r2SCAN run on LaMg3 [Fm-3m], (110) surface (remark: on (110), next to La) finished: barrier to splitting adsorbed H2 in r2SCAN = 0.11 eV, transition-state energy for splitting H2 in r2SCAN = -0.11 eV